Q: What does r²SCAN+U give for Cs2NiO6Pu (space group P-3m1)?
A: The volume of the unit cell is 193.6 Å³ and the number of formula units Z is 1.

Task: estimate the optB86b-vdW result for zircon-type lutetium orthovanadate.
Answer: volume of the unit cell 308.4 Å³, number of formula units Z 4 and volume per atom 12.85 Å³